Computed values

* orthorhombic AgLi₂As (space group Cmcm): r²SCAN+rVV10 volume of the conventional unit cell (Z = 4) 279.4 Å³
* monoclinic Ni₄Ti₂ZrHfGe₄ (space group Pm): DFT-HSE06 volume of the conventional unit cell 187.4 Å³, number of formula units Z 1, volume per atom 15.62 Å³